Simulation summary

At the r2SCAN+rVV10 level, an amorphous solid of 51.0% B2O3, 40.0% BaO, 9.0% Al2O3 by moles (remark: a learned potential made the glass) shows an electronic dielectric constant εel of 2.60 and a static dielectric constant κ of 7.54.